Computed values

Formula	Space group	System	Functional	Result
YScCu2Ge2	P-3m1	-	DFT-r2SCAN	elastic stiffness constant C11 223 GPa; elastic stiffness constant C12 70.8 GPa; elastic stiffness constant C13 64.1 GPa; elastic stiffness constant C33 115 GPa; elastic stiffness constant C44 65.3 GPa; elastic stiffness constant C14 11.5 GPa
Ti7MnGe4	C2/m	-0.8% biaxial strain in the (001) plane	DFT-PBEsol	lowest optical-branch frequency at the BZ center (negative for an imaginary mode) 41.91 1/cm